Calculated properties

Calculations on Ti6Sn2C (Fm-3m) with DFT-r2SCAN yield a principal EFG component V$_{zz}$ at the Ti site of -9.22 ×10²¹ V/m², a Ti-site field-gradient asymmetry parameter of 0.00, a Ti quadrupolar coupling magnitude of 55.1 MHz, a highest Ti NQR frequency of 11.8 MHz, a principal EFG component V$_{zz}$ at the Sn site of 0.00 ×10²¹ V/m² and a principal EFG component V$_{zz}$ at the C site of 0.00 ×10²¹ V/m². Calculations on CsTlV$_2$O$_6$ (C2/c) with r²SCAN shifted to the HSE06 gap yield a direct absorption onset at α = 1 μm⁻¹ of 4.12 eV, a calculated E$_{onset}$ − E$_g$ of 0.19 eV, a direct absorption onset at α = 10 μm⁻¹ of 4.16 eV, an absorption coefficient at 589 nm from direct transitions of 0.00 per μm and a theoretical maximum power conversion efficiency of a 0.5 μm thick solar cell from direct absorption of 0.0 %. Calculations on MnAlGe (Pnma) (at 300 K) with DFT-r2SCAN yield a median phonon mean free path for heat conduction of 13 nm, a median phonon group velocity (heat-carrying modes) of 2.8 km s⁻¹ and a median relaxation time τ of the heat carriers of 4.6 ps. Calculations on Cd4SSe3 (Pm) (+0.8% biaxial strain in the (001) plane) with evGW0@r²SCAN yield a calculated bandgap energy of 1.45 eV.